Calculated properties

When Sr3MgIn2 (P4/mmm) is calculated with GGA-PBEsol, the cell volume V (6 atoms) is 198.6 Å³.
We ran r²SCAN on Sr2PtAgIn4 (Amm2) and found that its cell volume is 405.3 Å³ and its number of atoms in the cell is 16.